DFT results

Within r²SCAN, Pd12Pt5Au (space group C2/m, monoclinic) is found to have a formation energy of -0.02 eV/atom.
Within r²SCAN, Cd5SSeTe3 (space group R3m, rhombohedral) (-1.6% [0001] uniaxial strain) is found to have a lowest optical-branch frequency at the BZ center (negative for an imaginary mode) of 21.00 cm⁻¹.
Within r²SCAN, Pd2AgAu (space group R3m, rhombohedral) is found to have a main component Vzz of the EFG tensor at Ag of -2.93 ×10²¹ V/m² and an Ag-site field-gradient asymmetry parameter of 0.00.
Within r2SCAN+rVV10, C10H12N8S2Zn (space group C2/c, monoclinic) is found to have a hole effective mass along b of 15 m₀.
Within r²SCAN, Nb14IrPd (space group Cmmm) is found to have a real part of the dielectric function at 633 nm of -11 and a dielectric loss factor ε″ at 633 nm wavelength of 27.
Within r²SCAN, Ni8In2P (space group P4/mmm, tetragonal) is found to have a Ni–P nearest-neighbor distance of 2.22 Å, a smallest nickel–nickel separation d_min of 2.53 Å and a Ni–In nearest-neighbor distance of 2.59 Å.
Within r2SCAN+D3(BJ), C4Cl3CoO4Pb (space group R3, rhombohedral) (keeping the C4Cl3CoO4Sn lattice) is found to have a lowest optical-branch frequency at the BZ center (negative for an imaginary mode) of 44.35 cm⁻¹.
Ca2In4Bi3 (space group C2/m, monoclinic) was studied in r2SCAN+rVV10, where its imaginary dielectric function ε2 (interband only) at 3 eV equals 9.9 and its imaginary dielectric function ε2 (interband only) at 5 eV equals 4.3.
K3Br2Cl (space group P-3m1, trigonal) was studied in r2SCAN+SOC, where its hole-band spin splitting equals 0.00 meV, its VB spin-splitting coefficient α equals 0.00 eV Å, its conduction band spin-splitting energy equals 0.00 meV and its CB spin-splitting coefficient α equals 0.00 eV Å.
Sr6IrO (space group P-31m, trigonal) (keeping the Ba6IrO lattice) was studied in r²SCAN, where its ⟨dNN⟩ equals 2.776 Å and its average distance from the Sr site to its 2 nearest neighbors equals 2.840 Å.
Neutral Vac_Na in monoclinic Na3VF6 (4e site (0.22, 0.06, 0.74), under Na-rich conditions) was studied in r2SCAN+U, where its variation of the total magnetic moment equals -1 μB.
Within r²SCAN, Sr2TbPaO6 (space group P21/c, monoclinic) is found to have a hole effective mass along b of 1.4 m₀, a hole eff. mass (4° from a) of 1.7 m₀ and a hole effective mass at 4° from the normal to the ab plane of 3.3 m₀.
Rb3K3SrI8 (space group R-3m, rhombohedral) was studied in r2SCAN shifted to the HSE06 gap+SOC, where its long-wavelength index of refraction equals 1.71, its clamped-ion dielectric permittivity ε(∞) equals 2.93, its real part of the complex refractive index at 589 nm equals 1.75, its long-wavelength birefringence equals 0.002, its birefringence at 589 nm equals 0.003 and its Vd equals 26.
Within r²SCAN, Mn3Al9Ge (space group P63/mmc) is found to have a number of 3d electrons per manganese atom in filled states of 6.1, a barycentre of the filled part of the Mn 3d band referenced to the Fermi energy of -2.21 eV, a number of 3p electrons per aluminum atom in filled states of 2.2, a barycentre of the filled part of the Al 3p band referenced to the Fermi energy of -4.26 eV, a number of 4s electrons per germanium atom in filled states of 1.3 and a barycentre of the filled part of the Ge 4s band referenced to the Fermi energy of -10.03 eV.
Within r2SCAN and r2SCAN+rVV10, ordered Hg0.2Cd0.8S (space group R3m, rhombohedral) is found to have an ordinary index of refraction no (E ⊥ c) of 2.504 and a refractive index nc (E ∥ c) of 2.455.
Pt9AuAl2 (space group P4/mmm, tetragonal) was studied in r²SCAN, where its L* value equals 85, its a* (CIELAB colour) equals -3, its b* equals 3 and its C*ab equals 4.
YP5 (space group P21/m, monoclinic) was studied in PBEsol (remark: without LO-TO splitting), where its ω_max(Γ) equals 494 cm⁻¹.
C14H36Cd2Cl8N6 (space group P-1, triclinic) was studied in r2SCAN+rVV10 shifted to the HSE06 gap, where its long-wavelength index of refraction equals 1.64, its clamped-ion dielectric permittivity ε(∞) equals 2.68, its real part of the complex refractive index at 589 nm equals 1.65, its long-wavelength birefringence equals 0.014, its birefringence at 589 nm equals 0.016 and its Vd equals 49.
Within r2SCAN+rVV10, cubic LaNi2(111) covered by trigonal ZrTe2(0001) is found to have a smallest cross-interface atomic separation of 2.44 Å and a work function of ZrTe2 minus that of LaNi2 of 1.55 eV.
gamma-TiCu (under biaxial strain of -1.5% in the (110) plane) was studied in HSE06, where its lowest optical-branch frequency at the BZ center (negative for an imaginary mode) equals 179.9 cm⁻¹.
Ti2Cu2Be15 (space group R-3m, rhombohedral) was studied in r²SCAN, where its formation energy equals -0.20 eV/atom.
Within r²SCAN, BaSr2F7 (space group C2/m, monoclinic) is found to have a main component Vzz of the EFG tensor at Ba of -1.90 ×10²¹ V/m², a Ba-site field-gradient asymmetry parameter of 0.17, a Ba NQCC (absolute value) of 10.8 MHz, a Ba NQR frequency ν_NQR (highest line) of 5.44 MHz, a main component Vzz of the EFG tensor at Sr of 3.15 ×10²¹ V/m² and a Sr-site field-gradient asymmetry parameter of 0.13.
AcAlIO6 (space group P312, trigonal) was studied in r²SCAN, where its main component Vzz of the EFG tensor at Al equals 0.14 ×10²¹ V/m², its Al-site field-gradient asymmetry parameter equals 0.00, its Al NQCC (absolute value) equals 0.479 MHz, its Al NQR frequency ν_NQR (highest line) equals 0.144 MHz, its main component Vzz of the EFG tensor at Ac equals -27.3 ×10²¹ V/m² and its Ac-site field-gradient asymmetry parameter equals 0.00.
Within r²SCAN, Ta5Al3C (space group P63/mcm, hexagonal) is found to have an energy below which phonons contribute half of the electrical resistivity at 77 K of 13 meV.